Task: estimate the r2SCAN meta-GGA result for a (111) slab of clinocervantite (antimony tetroxide) (O-terminated, with O, O and SbO beneath).
Answer: average surface stress (f_xx + f_yy)/2 (positive in tension) -0.4 N/m

Task: estimate the r2SCAN meta-GGA result for a (100) slab of Nowotny–Juza LiCdAs (terminated by a half-occupied layer of LiCd, with As beneath).
Answer: average surface stress (f_xx + f_yy)/2 (positive in tension) 0.0 N/m

Task: estimate the r2SCAN+rVV10 result for a (0001) slab of Sn4As3 [#166] (Sn-terminated, with As beneath).
Answer: average surface stress (f_xx + f_yy)/2 (positive in tension) 1.2 N/m

Task: estimate the r2SCAN meta-GGA result for a (001) slab of Li2Cu2TeO6 [#12] (terminated by a half-occupied layer of Li, with 2 O, pattern: 1 of 2 that end so beneath).
Answer: average surface stress (f_xx + f_yy)/2 (positive in tension) -0.3 N/m

Q: What does r2SCAN meta-GGA give for the (110) surface of PrTi2Al20 [Fd-3m] (ending in half a plane of TiAl over 2 Al)?
A: The average surface stress (f_xx + f_yy)/2 (positive in tension) is 2.0 N/m.

Task: estimate the r2SCAN+U result for a (010) slab of Ni3Mo2O8(SeO3) [#2] (Ni3O8-terminated, with 2 Mo beneath).
Answer: average surface stress (f_xx + f_yy)/2 (positive in tension) 2.8 N/m

Q: What does r2SCAN meta-GGA give for the (001) surface of CaIr2Ge2 [I4/mmm] (ending in half a plane of Ca over Ge)?
A: The average surface stress (f_xx + f_yy)/2 (positive in tension) is 0.8 N/m.

Task: estimate the r2SCAN meta-GGA result for the (101) surface of Ca2Co6P5 [I4/mmm] (ending in Co over P, P, Co and Ca).
Answer: average surface stress (f_xx + f_yy)/2 (positive in tension) 0.0 N/m

Task: estimate the r2SCAN meta-GGA result for a (110) slab of zircon-type ytterbium orthovanadate (terminated by 2 O, with YbV beneath).
Answer: average surface stress (f_xx + f_yy)/2 (positive in tension) 1.7 N/m

Task: estimate the r2SCAN meta-GGA result for a (10-11) slab of Y2RhSi3 [#194] (Rh-terminated, with 3 Si and 4 Y beneath).
Answer: average surface stress (f_xx + f_yy)/2 (positive in tension) 1.0 N/m

Q: What does r2SCAN meta-GGA give for the (001) surface of Ta3Ge [P42/n] (ending in Ge (out of TaGe) over Ta (out of TaGe) and Ta)?
A: The average surface stress (f_xx + f_yy)/2 (positive in tension) is 2.1 N/m.

Q: What does r2SCAN meta-GGA give for a (10-11) slab of MgZn2-type NdRe2 (terminated by a half-occupied layer of Re, with NdRe beneath)?
A: The average surface stress (f_xx + f_yy)/2 (positive in tension) is 2.3 N/m.